DFT results

Calculations on RbCuO2 in C2/c with DFT (PBEsol) yield a volume of the conventional unit cell of 311.2 Å³ and a number of atoms in the cell of 16.